Computed values

r2SCAN+rVV10 gives UCrSe4 (P2/m) a largest sphere-integrated spin magnetic moment of 2.88 μ_B.

r2SCAN+U+rVV10 gives MnLi2I4 (I-42m) a largest sphere-integrated spin magnetic moment of 4.51 μ_B.